Computed values

non-crystalline B35Ni50W15 was studied in r2SCAN (remark: a learned potential made the glass), where its electronic DOS g(EF) equals 0.51 per eV per atom and its band-structure Sommerfeld coefficient γ_band equals 1.4 ×10⁻⁴ k_B/K per atom. Within PBEsol+DMFT, NiPtIr2 [P4/mmm, no. 123] is found to have an electronic specific-heat coefficient γ of 12.576 mJ/(mol K²). Within r2SCAN, harmonic, SnPtO4 [I4_1md, no. 109] is found to have a ratio of upper to lower edge energy of the lowest-energy phonon gap with the r2SCAN meta-GGA (taken as 1 if gapless) of 1.65, an E_ZPE (r2SCAN) of 74.2 meV/atom and a vibrational contribution to the entropy at 298 K using the r²SCAN functional of 107.4 J/(mol K). Within PBEsol+DMFT, the (010) Zn2Fe surface [Cmcm, no. 63] (13.9 Å slab) is found to have an electronic specific-heat coefficient γ of 31.98 mJ/(mol K²). TaTiC2 [Pmmn] was studied in PET-OMAD-S (machine-learned potential), where its lowest zone-center optical phonon frequency (negative if imaginary) equals 125.8 cm^-1, its average linear thermal expansion coefficient at 300 K equals 6.488 ppm/K, its overall Grueneisen parameter (T = 300 K) equals 1.825, its Cp at 300 K equals 71.80 J/(mol K) and its entropy at 298.15 K equals 67.00 J/(mol K). Within PBEsol+DMFT, Fe2SrSe6 [P-31m, no. 162] (at p = 1 GPa) (remark: doubtful: the cells may differ in a second way, such as a distortion that only some of them made, so their differences needn't come from the stated change) is found to have an electronic specific-heat coefficient γ of 57.420 mJ/(mol K²). Within r2SCAN, Rh2Bi3 [P63/mmc] is found to have an energy above hull (E_hull) of 99 meV/atom, a cohesive energy of the solid of 3.66 eV/atom, an electronic DOS g(EF) of 0.55 per eV per atom, a bare Sommerfeld coefficient of 6.45 mJ/(mol K²), a density of 11.82 g/cm3 and a formation energy per atom including spin-orbit coupling of -0.046 eV/atom. Within r2SCAN, Nb2ZrZnO8 [P2, no. 3] is found to have a phonon entropy at 50 K of 14 J/(mol K), a phonon entropy at 100 K of 55 J/(mol K), a phonon entropy at 200 K of 149 J/(mol K), a phonon entropy at 298 K of 230 J/(mol K), a phonon entropy at 600 K of 409 J/(mol K) and a phonon entropy at 1000 K of 556 J/(mol K). CoYSi [P4/nmm, no. 129] was studied in PBEsol+DMFT, where its electronic specific-heat coefficient γ equals 7.995 mJ/(mol K²). AlRh [I41/amd] (on the lattice of AlCu) was studied in PBEsol+DMFT, where its electronic specific-heat coefficient γ equals 3.852 mJ/(mol K²). RuFeLaSi2 [I-4m2, no. 119] was studied in r2SCAN, where its energy above hull (E_hull) equals 52 meV/atom, its cohesive energy of the solid equals 5.53 eV/atom, its electronic DOS g(EF) equals 0.50 per eV per atom, its bare Sommerfeld coefficient equals 5.90 mJ/(mol K²) and its density equals 6.72 g/cm3. Co2AuCuN [P4/mmm] was studied in PBEsol+DMFT, where its electronic specific-heat coefficient γ equals 112.40 mJ/(mol K²).